{"formula": "Ba₅PI₅", "sg": "C2/m, #12", "xc": "r2SCAN+rVV10", "convex hull distance ΔE_hull [meV/atom]": 32, "cohesion energy [eV/atom]": 3.74, "density of states at the Fermi energy [per eV per atom]": 0.44, "Sommerfeld constant without mass enhancement [mJ/(mol K²)]": 11.4, "volumetric mass density [g/cm3]": 4.70, "energy of formation including the spin-orbit interaction [eV/atom]": -1.734}